Within full matrix elements in PBEsol, on HSE06's bands, cubic CaSc<sub>2</sub>Se<sub>4</sub> [Fd-3m, cubic] is found to have a full-matrix-element hole mobility of 8 cm2/V·s.